Simulation summary

compound; symmetry; method; volume of the conventional unit cell [Å³]; number of formula units Z; volume per atom [Å³]
Sr₂HfZrO₆; I4/m, No. 87; PBE; 281.6; 2; 14.08